First-principles data

| crystal | space group | method | result |
|---|---|---|---|
| monoclinic Mg$_5$Bi$_2$ | C2/c, monoclinic | r2SCAN+rVV10 | plasma frequency 3.56 eV; rms band velocity at the Fermi level 5.41 ×10⁵ m/s; ρλ 23.0 ×10⁻¹⁶ Ω m²; ω$_p$,min 2.47 eV; max. plasma freq. 4.00 eV; resistivity scaling figure of merit ρλ for the best axis 18.9 ×10⁻¹⁶ Ω m² |
| LiAgB2S4 | I-4 | DFT-PBEsol | m$_e$* 0.46 m₀ |